1. amorphous Al-B-Ge-O (cation ratio Al:B:Ge = 65:24:11): r²SCAN (remark: a learned potential made the glass) static dielectric constant ε0 7.262
2. amorphous Si19.4B10.9Mg10.1O47.6N11.9: r²SCAN (remark: a learned potential made the glass) static dielectric constant ε0 5.70
3. amorphous Nb-Si-Ge-O (cation ratio Nb:Si:Ge = 39:37:24): r²SCAN (remark: a learned potential made the glass) static dielectric constant ε0 8.183
4. amorphous La16.7Si14.2B10.8O35.6N22.7: r²SCAN (remark: a learned potential made the glass) static dielectric constant ε0 14.731
5. amorphous Mg-Al-Hf-O (cation ratio Mg:Al:Hf = 39:37:24): r²SCAN (remark: a learned potential made the glass) static dielectric constant ε0 11.662
6. amorphous Si55La35Al10 oxynitride with 34% N: r²SCAN (remark: a learned potential made the glass) static dielectric constant ε0 13.550
7. amorphous Hf-Ti-Y-O (cation ratio Hf:Ti:Y = 41:35:24): r²SCAN (remark: a learned potential made the glass) static dielectric constant ε0 22.677
8. amorphous Hf-Ti-Zr-Sc-O (cation ratio Hf:Ti:Zr:Sc = 49:23:16:12): r²SCAN (remark: a learned potential made the glass) static dielectric constant ε0 21.4
9. amorphous Si-Zr-Al-O (cation ratio Si:Zr:Al = 68:17:15): r²SCAN (remark: a learned potential made the glass) static dielectric constant ε0 5.813
10. amorphous Zr-Ta-Nb-Ge-O (cation ratio Zr:Ta:Nb:Ge = 35:28:27:10): r²SCAN (remark: a learned potential made the glass) static dielectric constant ε0 18.570
11. amorphous Hf67Si20Zr13 oxynitride with 27% N: r²SCAN (remark: a learned potential made the glass) static dielectric constant ε0 18.429
12. amorphous Si-Sr-O (cation ratio Si:Sr = 63:37): r²SCAN (remark: a learned potential made the glass) static dielectric constant ε0 7.579
13. amorphous Ta-doped HfO2 (9 cation % Ta): r²SCAN (remark: a learned potential made the glass) static dielectric constant ε0 19.704
14. amorphous SiN0.538 (mass density 2.270 g cm⁻³): r²SCAN (remark: a learned potential made the glass) static dielectric constant ε0 11.725
15. amorphous Si58Al17Ge13Y12 oxide: r²SCAN (remark: a learned potential made the glass) static dielectric constant ε0 5.846
16. amorphous Sb32Ge6Se62: r²SCAN (remark: a learned potential made the glass) static dielectric constant ε0 20.2